DFT results

| crystal | space group | case | method | result |
|---|---|---|---|---|
| half-Heusler TiNiSi | - | temperature: 300 | r²SCAN | lattice thermal conductivity along c at 300 K by the Boltzmann equation in r2SCAN 38.04 W/(m K); rise in the lattice thermal conductivity in r2SCAN at 300 K with one isotope of each element 17.8 % |
| warwickite-type MgScO(BO3) | - | temperature: 300 | r²SCAN | lattice thermal conductivity along c at 300 K by the Boltzmann equation in r2SCAN 4.71 W/(m K) |
| tetragonal Cu4CdZnO8 | I-4 | temperature: 300 | r²SCAN | lattice thermal conductivity along c at 300 K by the Boltzmann equation in r2SCAN 3.53 W/(m K) |
| ScSbO4 | Cmmm | temperature: 300 | r²SCAN | lattice thermal conductivity along c at 300 K by the Boltzmann equation in r2SCAN 52.52 W/(m K) |
| zircon-type yttrium orthoarsenate | I4_1/amd | temperature: 300 | r²SCAN | lattice thermal conductivity along c at 300 K by the Boltzmann equation in r2SCAN 17.91 W/(m K) |
| delafossite copper(I) gallium oxide | - | temperature: 300 | r²SCAN | lattice thermal conductivity along c at 300 K by the Boltzmann equation in r2SCAN 43.95 W/(m K) |
| HfNb3O6 | R-3 | temperature: 300, grain: 50 | r²SCAN | lattice thermal conductivity along c at 300 K by the Boltzmann equation in r2SCAN 14.72 W/(m K); share of the lattice thermal conductivity in r2SCAN at 300 K that is left in grains of 50 nm 31 % |
| trigonal ZnBe2Te3 | P3m1 | temperature: 300 | r2SCAN+rVV10 | lattice thermal conductivity along c at 300 K by the Boltzmann equation in r2SCAN 17.36 W/(m K) |